interface of GaSb with In0.5Al0.4375Ga0.0625As, coherently strained to (001)-oriented InAs / HSE06 with spin–orbit coupling / electron barrier from the first layer into the second: -0.398 eV / hole barrier from the first layer into the second: 0.691 eV / theoretical first layer's gap: 0.610 eV / theoretical second layer's gap: 0.902 eV
In0.625Al0.3125Ga0.0625As/Al0.5625Ga0.4375Sb on GaSb(001) / HSE06 with spin–orbit coupling / electron barrier from the first layer into the second: 0.967 eV / hole barrier from the first layer into the second: -0.410 eV / theoretical first layer's gap: 0.675 eV / theoretical second layer's gap: 1.23 eV
interface of Si1−xGex (x = 0.6875) with Ge, coherently strained to (110)-oriented Ge / HSE06 with spin–orbit coupling / electron barrier from the first layer into the second: 0.030 eV / hole barrier from the first layer into the second: -0.207 eV / theoretical first layer's gap: 0.893 eV / theoretical second layer's gap: 0.716 eV
interface of MgS1−xSex (x = 0.625) with Zn0.0625Cd0.9375S0.9375Se0.0625, coherently strained to (001)-oriented InP / HSE06 with spin–orbit coupling / electron barrier from the first layer into the second: -1.232 eV / hole barrier from the first layer into the second: -0.411 eV / theoretical first layer's gap: 3.686 eV / theoretical second layer's gap: 2.043 eV
Al0.9375Ga0.0625N/GaN on Al0.6875Ga0.3125N(0001) / HSE06 with spin–orbit coupling / electron barrier from the first layer into the second: -1.27 eV / theoretical first layer's gap: 5.30 eV / theoretical second layer's gap: 3.30 eV
interface of GaAs1−xSbx (x = 0.625) with Al0.125Ga0.875As0.375Sb0.625, coherently strained to (001)-oriented GaAs0.375Sb0.625 / HSE06 with spin–orbit coupling / electron barrier from the first layer into the second: 0.0822 eV / hole barrier from the first layer into the second: 0.0419 eV / theoretical first layer's gap: 0.616 eV / theoretical second layer's gap: 0.741 eV
Ge0.875Sn0.125/Ge0.90625Sn0.09375 on Si0.3125Ge0.6875(001) / HSE06 with spin–orbit coupling / electron barrier from the first layer into the second: 0.0349 eV / hole barrier from the first layer into the second: 0.0528 eV / theoretical second layer's gap: 0.419 eV
interface of InxGa1−xAs (x = 0.25) with AlxGa1−xAs (x = 0.0625), coherently strained to (001)-oriented GaAs / HSE06 with spin–orbit coupling / electron barrier from the first layer into the second: 0.278 eV / hole barrier from the first layer into the second: 0.146 eV / theoretical first layer's gap: 0.950 eV / theoretical second layer's gap: 1.37 eV
ZnO/Mg0.25Zn0.75O on Cd0.0625Zn0.9375O(0001) / HSE06 with spin–orbit coupling / electron barrier from the first layer into the second: 0.338 eV / theoretical first layer's gap: 2.48 eV / theoretical second layer's gap: 3.04 eV
β-AlGaO3/β-Al1.5Ga0.5O3 on β-Al1.5Ga0.5O3(−201) / a dielectric-dependent hybrid with spin–orbit coupling / electron barrier from the first layer into the second: 0.414 eV / theoretical first layer's gap: 6.459 eV / theoretical second layer's gap: 7.043 eV
interface of InxAl1−xP (x = 0.875) with InxGa1−xAs (x = 0.5), coherently strained to (001)-oriented InP / HSE06 with spin–orbit coupling / electron barrier from the first layer into the second: -0.458 eV / hole barrier from the first layer into the second: -0.463 eV / theoretical first layer's gap: 1.573 eV / theoretical second layer's gap: 0.652 eV
interface of InAs with In0.5Al0.125Ga0.375Sb, coherently strained to (001)-oriented In0.25Ga0.75Sb / HSE06 with spin–orbit coupling / electron barrier from the first layer into the second: 0.864 eV / hole barrier from the first layer into the second: -0.513 eV / theoretical first layer's gap: 0.094 eV / theoretical second layer's gap: 0.445 eV
interface of InxGa1−xP (x = 0.375) with GaAs, coherently strained to (001)-oriented GaAs / HSE06 with spin–orbit coupling / electron barrier from the first layer into the second: -0.226 eV / hole barrier from the first layer into the second: -0.421 eV / theoretical first layer's gap: 1.95 eV / theoretical second layer's gap: 1.30 eV
interface of β-Al0.75In0.5Ga0.75O3 with β-Ga2O3, coherently strained to (010)-oriented β-Ga2O3 / a dielectric-dependent hybrid with spin–orbit coupling / electron barrier from the first layer into the second: 0.027 eV / theoretical first layer's gap: 4.960 eV / theoretical second layer's gap: 5.041 eV
interface of In0.4375Al0.125Ga0.4375As with AlAs1−xSbx (x = 0.0625), coherently strained to (001)-oriented AlAs0.6875Sb0.3125 / HSE06 with spin–orbit coupling / electron barrier from the first layer into the second: 0.427 eV / hole barrier from the first layer into the second: 0.309 eV / theoretical first layer's gap: 0.928 eV / theoretical second layer's gap: 1.664 eV
interface of InP with CdxMg1−xSe (x = 0.0625), coherently strained to (110)-oriented InP / HSE06 with spin–orbit coupling (remark: this method failed a lab check: barrier for electrons) / electron barrier from the first layer into the second: 0.675 eV
interface of InP1−xSbx (x = 0.25) with InxGa1−xAs (x = 0.9375), coherently strained to (001)-oriented InAs / HSE06 with spin–orbit coupling / electron barrier from the first layer into the second: -0.403 eV / hole barrier from the first layer into the second: 0.030 eV / theoretical first layer's gap: 0.650 eV / theoretical second layer's gap: 0.277 eV
interface of Hg0.25Mg0.75S0.6875Te0.3125 with InAs0.375P0.375Sb0.25, coherently strained to (110)-oriented InAs / HSE06 with spin–orbit coupling (remark: this method failed a lab check: barrier for electrons) / electron barrier from the first layer into the second: -0.535 eV
In0.1875Al0.8125As0.6875P0.3125/AlAs on GaAs0.625P0.375(001) / HSE06 with spin–orbit coupling / electron barrier from the first layer into the second: -0.0161 eV / hole barrier from the first layer into the second: 0.0109 eV / theoretical first layer's gap: 1.85 eV / theoretical second layer's gap: 1.84 eV
interface of Ba0.5Pb0.5Hf0.25Sn0.75O3 with Sr0.5Pb0.5Sn0.75Ti0.25O3, coherently strained to (001)-oriented Sr0.5Pb0.5Sn0.75Ti0.25O3 / a dielectric-dependent hybrid with spin–orbit coupling (remark: this method failed a lab check: barrier for electrons) / electron barrier from the first layer into the second: 0.068 eV
interface of InxAl1−xAs (x = 0.8125) with GaAs1−xSbx (x = 0.5625), coherently strained to (001)-oriented InP / HSE06 with spin–orbit coupling / electron barrier from the first layer into the second: 0.416 eV / hole barrier from the first layer into the second: -0.475 eV / theoretical first layer's gap: 0.751 eV / theoretical second layer's gap: 0.693 eV
interface of GaAs1−xPx (x = 0.3125) with AlAs1−xPx (x = 0.4375), coherently strained to (001)-oriented AlAs0.625P0.375 / HSE06 with spin–orbit coupling / electron barrier from the first layer into the second: -0.335 eV / hole barrier from the first layer into the second: 0.653 eV / theoretical first layer's gap: 1.70 eV / theoretical second layer's gap: 2.02 eV
AlAs/In0.375Al0.625P on GaAs(001) / HSE06 with spin–orbit coupling / electron barrier from the first layer into the second: -0.0865 eV / hole barrier from the first layer into the second: 0.256 eV / theoretical first layer's gap: 1.97 eV / theoretical second layer's gap: 2.14 eV
interface of In0.125Al0.875As0.5P0.5 with Al0.75Ga0.25As0.375P0.625, coherently strained to (001)-oriented GaAs / HSE06 with spin–orbit coupling / electron barrier from the first layer into the second: -0.025 eV / hole barrier from the first layer into the second: -0.056 eV / theoretical first layer's gap: 1.953 eV / theoretical second layer's gap: 1.872 eV
Hg0.5625Mg0.4375S0.5Te0.5/CdSe0.875Te0.125 on ZnTe(001) / HSE06 with spin–orbit coupling / electron barrier from the first layer into the second: -0.029 eV / hole barrier from the first layer into the second: 0.158 eV / theoretical first layer's gap: 1.093 eV / theoretical second layer's gap: 1.222 eV
YScO3/KTa0.75Sb0.25O3 on LaAl0.5Sc0.5O3(001) / a dielectric-dependent hybrid with spin–orbit coupling (remark: this method failed a lab check: barrier for electrons) / electron barrier from the first layer into the second: -2.981 eV
interface of In0.0625Al0.9375P0.125Sb0.875 with InAs0.625P0.25Sb0.125, coherently strained to (001)-oriented GaSb / HSE06 with spin–orbit coupling / electron barrier from the first layer into the second: -1.172 eV / hole barrier from the first layer into the second: 0.111 eV / theoretical first layer's gap: 1.378 eV / theoretical second layer's gap: 0.317 eV
interface of Ge with AlAs1−xPx (x = 0.0625), coherently strained to (110)-oriented GaAs / HSE06 with spin–orbit coupling (remark: this method failed a lab check: barrier for electrons) / electron barrier from the first layer into the second: -0.019 eV